Computed values

[r²SCAN] LiFePd2 (P4/mmm): formation enthalpy = -0.28 eV per atom